- wurtzite AlN (P63mc), Be on Al's site next to Si on Al's site: PBE0 E<sub>bind</sub> (positive means attraction) for (Be<sub>Al</sub>–Si<sub>Al</sub>)[+1] from Be<sub>Al</sub>[0] + Si<sub>Al</sub>[+1] 0.08 eV, E<sub>bind</sub> (positive means attraction) for (Be<sub>Al</sub>–Si<sub>Al</sub>)[0] from Be<sub>Al</sub>[-1] + Si<sub>Al</sub>[+1] 0.63 eV
- BN (F-43m), carbon–magnesium defect pair (C<sub>N</sub>–Mg<sub>B</sub>): PBE0 E<sub>bind</sub> (positive means attraction) for (C<sub>N</sub>–Mg<sub>B</sub>)[+1] from C<sub>N</sub>[+1] + Mg<sub>B</sub>[0] 1.54 eV, E<sub>bind</sub> (positive means attraction) for (C<sub>N</sub>–Mg<sub>B</sub>)[0] from C<sub>N</sub>[0] + Mg<sub>B</sub>[0] 1.81 eV, E<sub>bind</sub> (positive means attraction) for (C<sub>N</sub>–Mg<sub>B</sub>)[-1] from C<sub>N</sub>[0] + Mg<sub>B</sub>[-1] 0.79 eV, E<sub>bind</sub> (positive means attraction) for (C<sub>N</sub>–Mg<sub>B</sub>)[-2] from C<sub>N</sub>[-1] + Mg<sub>B</sub>[-1] -2.33 eV
- monoclinic HfO2 (P21/c), In on Hf's site next to interstitial Li: HSE06 E<sub>bind</sub> (positive means attraction) for (In<sub>Hf</sub>–Li<sub>i</sub>)[+1] from In<sub>Hf</sub>[0] + Li<sub>i</sub>[+1] 0.26 eV, E<sub>bind</sub> (positive means attraction) for (In<sub>Hf</sub>–Li<sub>i</sub>)[0] from In<sub>Hf</sub>[-1] + Li<sub>i</sub>[+1] 0.52 eV